DFT results

At the r2SCAN level, AgCrTiS4 (P2/m, monoclinic) shows a convex hull distance ΔE_hull of 13 meV/atom, a cohesive energy per atom of 4.32 eV/atom and a mass per unit volume of 4.18 g/cc. According to r2SCAN, Na3In3TeS8 (R-3m, rhombohedral) has a convex hull distance ΔE_hull of 20 meV/atom, a cohesive energy per atom of 3.29 eV/atom, a mass per unit volume of 3.92 g/cc and a spin-orbit-corrected formation energy per atom of -0.862 eV/atom. At the r²SCAN+rVV10 level, Bi2MgF12 (P-1, triclinic) shows a convex hull distance ΔE_hull of 0.0 meV/atom, a cohesive energy per atom of 3.56 eV/atom, a mass per unit volume of 5.61 g/cc and a spin-orbit-corrected formation energy per atom of -2.326 eV/atom. At the r²SCAN+rVV10 level, TlPuCl4 (C2/c, monoclinic) shows a convex hull distance ΔE_hull of 76 meV/atom, a cohesive energy per atom of 3.92 eV/atom, a mass per unit volume of 5.39 g/cc and a spin-orbit-corrected formation energy per atom of -1.982 eV/atom. According to r²SCAN+U, FrK2CrO4 (I-42m, tetragonal) has a convex hull distance ΔE_hull of 19 meV/atom, a mass per unit volume of 4.29 g/cc and a spin-orbit-corrected formation energy per atom of -1.944 eV/atom. According to r²SCAN+U, BiMnFeAmO6 (P2_1, monoclinic) has a convex hull distance ΔE_hull of 82 meV/atom, a mass per unit volume of 9.30 g/cc and a spin-orbit-corrected formation energy per atom of -2.028 eV/atom. At the r2SCAN level, SrF4 (C2/m) shows a convex hull distance ΔE_hull of 78 meV/atom, a cohesive energy per atom of 3.55 eV/atom and a mass per unit volume of 3.96 g/cc. At the r²SCAN+rVV10 level, C22H10F6 (P2_1/c, monoclinic) shows a convex hull distance ΔE_hull of 274 meV/atom, a cohesive energy per atom of 5.51 eV/atom and a mass per unit volume of 1.69 g/cc. According to r2SCAN, Fe2VAl (Fm-3m, cubic) has a convex hull distance ΔE_hull of 0.0 meV/atom, a cohesive energy per atom of 4.66 eV/atom and a mass per unit volume of 6.96 g/cc. According to r2SCAN, K3ErSi3O8(OH)2 (Pnma, orthorhombic) (remark: 4f levels left out) has a convex hull distance ΔE_hull of 0.0 meV/atom and a mass per unit volume of 3.41 g/cc. At the r²SCAN+rVV10 level, Sm2(Se2O5)2(SeO3) (P2_1/c, monoclinic) (remark: 4f levels left out) shows a convex hull distance ΔE_hull of 0.0 meV/atom and a mass per unit volume of 5.03 g/cc. According to r2SCAN, Y2PdO4 (Pbca, orthorhombic) has a convex hull distance ΔE_hull of 16 meV/atom, a cohesive energy per atom of 6.31 eV/atom and a mass per unit volume of 6.30 g/cc. According to r²SCAN+U, II-Ni4Nb2O9 has a convex hull distance ΔE_hull of 12 meV/atom and a mass per unit volume of 5.90 g/cc. According to r²SCAN+rVV10, C7H14ClN10O6Pr (P-1, triclinic) (remark: 4f levels left out) has a convex hull distance ΔE_hull of 208 meV/atom and a mass per unit volume of 2.28 g/cc. According to r²SCAN+rVV10, CaGe5Br12 (C2/m, monoclinic) has a convex hull distance ΔE_hull of 14 meV/atom, a cohesive energy per atom of 3.08 eV/atom and a mass per unit volume of 4.24 g/cc. At the r2SCAN level, CdZnS2 (P-4m2, tetragonal) shows a convex hull distance ΔE_hull of 20 meV/atom, a cohesive energy per atom of 2.99 eV/atom and a mass per unit volume of 4.50 g/cc.